DFT results

formula & space group & theory & remark & result \\
\hline
FeVB$_{2}$O$_{6}$ & #148 & r²SCAN+U & - & unit cell volume (hexagonal axes) 270.0 Å³; number of formula units Z 3 \\
NiLiSb & #216 & r²SCAN+rVV10 & - & volume of the unit cell (Z = 4) 199.6 Å³ \\
TiSBr & Pmmn & r²SCAN+rVV10 & - & cell volume 129.3 Å³; number of formula units Z 2; volume per atom 21.55 Å³ \\
TiSiTa$_{2}$C$_{4}$ & #10 & r²SCAN+D3(BJ)+SOC & - & unit cell volume 80.96 Å³; number of atoms in the cell 8 \\
Al$_{3}$NiNb$_{2}$ & #194 & MACE-MPA-0 (machine-learned potential) & - & volume of the unit cell (Z = 2) 181.2 Å³; volume per atom 15.10 Å³ \\
BeMnCrO4 & Pnma & DFT (r2SCAN) & - & cell volume (28 atoms) 257.0 Å³ \\
Mn3Ir & Cmcm & DFT (r2SCAN) & - & unit cell volume (32 atoms) 449.3 Å³ \\
Fe3Ni5 & P2/m & PET-OMat-S (machine-learned potential) & - & volume of the unit cell 88.90 Å³; number of formula units Z 1 \\
rock-salt YAs & #225 & DFT-PBE & - & volume of the conventional unit cell 198.6 Å³; number of atoms in the cell 8 \\
Pr3Ga3Ge2O10S3 & P-62c & vdW-DF3-opt2 & - & cell volume V (Z = 2) 653.5 Å³ \\
In$_{2}$Y$_{2}$S & #166 & hybrid DFT (HSE06) & - & volume of the unit cell (hexagonal axes, 15 atoms) 396.7 Å³; volume per atom 26.45 Å³ \\
Sn2PtS4Se2 & Cm & rVV10 & doubtful: it relaxed to a cell whose proportions differ from the given one's by over 8% & volume of the conventional unit cell (Z = 2) 417.3 Å³; volume per atom 23.18 Å³ \\
Cu$_{2}$SiTeS$_{2}$ & #44 & DFT (r2SCAN) & - & cell volume (Z = 2) 241.4 Å³ \\
Y$_{3}$Si$_{6}$N$_{11}$ & #100 & DFT (r2SCAN) & - & unit cell volume (Z = 2) 475.2 Å³ \\
rock-salt LiH & - & LAK & - & volume of the conventional unit cell 64.96 Å³; number of atoms in the cell 8 \\
AlZnTi & #194 & DFT (LDA) & - & cell volume V (Z = 2) 88.03 Å³; volume per atom 14.67 Å³ \\
α-quartz SiO$_{2}$ & - & WC & - & unit cell volume (9 atoms) 117.4 Å³ \\
Tl$_{3}$PO$_{4}$ & #173 & r²SCAN+rVV10 & - & volume of the unit cell 297.8 Å³; number of formula units Z 2 \\
LiNaS & #44 & DFT-PBEsol & - & unit-cell volume 116.4 Å³; number of atoms in the cell 6 \\
PtIrNiMn & #47 & hybrid DFT (HSE06) & doubtful & cell volume V (4 atoms) 55.89 Å³ \\
Cu$_{2}$Co$_{3}$Fe & #10 & HISS & - & volume of the conventional unit cell 74.99 Å³; number of atoms in the cell 6 \\
KMgPuCl6 & P-31c & r²SCAN+U & - & unit cell volume (18 atoms) 546.7 Å³; volume per atom 30.37 Å³ \\
MnFe3Co2 & Pm & DFT-PBEsol & - & unit-cell volume 65.72 Å³; number of atoms in the cell 6; volume per atom 10.95 Å³ \\
langbeinite (K$_{2}$Mg$_{2}$S$_{3}$O$_{12}$) & - & DFT (r2SCAN) & - & volume of the unit cell (76 atoms) 978.1 Å³ \\
AgCaSb & #187 & vdW-DF3-opt2 & - & unit cell volume 228.1 Å³; number of atoms in the cell 9 \\
Zn$_{4}$KP$_{3}$ & #166 & r²SCAN+rVV10 & - & cell volume (hexagonal axes, 24 atoms) 470.9 Å³; volume per atom 19.62 Å³ \\
CdSnF6 & R-3 & r²SCAN+rVV10 & - & volume of the conventional unit cell (hexagonal axes, 24 atoms) 339.8 Å³ \\
Pb2ThO4 & I4/mmm & r²SCAN+rVV10 & - & unit cell volume 245.7 Å³; number of atoms in the cell 14; volume per atom 17.55 Å³ \\
Co$_{2}$ScLaC$_{2}$ & #115 & DFT-PBEsol & - & unit-cell volume 86.82 Å³; number of formula units Z 1 \\
Hf$_{3}$Te$_{5}$ & #147 & r²SCAN+rVV10 & - & unit cell volume (48 atoms) 1383 Å³; volume per atom 28.81 Å³ \\
BiCd$_{2}$Cl & #166 & AM05 & - & unit cell volume (hexagonal axes) 330.6 Å³; number of formula units Z 3 \\
β-MoGe$_{2}$ & #139 & hybrid DFT (HSE06) & - & cell volume V (6 atoms) 89.02 Å³ \\